First-principles data

MACE-MPA-0 (machine-learned potential) run on Ti6BP2 (P-62m) finished: lowest optical phonon at the zone centre (negative if imaginary) = 160.1 cm⁻¹
r²SCAN run on Ca2Co2I (P63/mmc) finished: volume = 24.1 Å³ per atom
r²SCAN run on Na3Cd2OsO6 (C2/m) finished: mean Bader basin volume (Na) = 8.1 Å³, mean Bader basin volume (Cd) = 14.7 Å³, mean Bader basin volume (Os) = 10.9 Å³, mean Bader basin volume (O) = 14.0 Å³
r²SCAN run on IrMg3Si3 (C2/m) finished: wavelength (dip in reflectance) = 560 nm, reflectance (dip in reflectance) = 48 %